DFT-r2SCAN run on CaIr2Zn3 [P6/mmm] finished: absorption of a small sphere in water (400 to 700 nm) = 25 μm²/μm³, absorption of a small sphere in water (700 to 1350 nm) = 3.2 μm²/μm³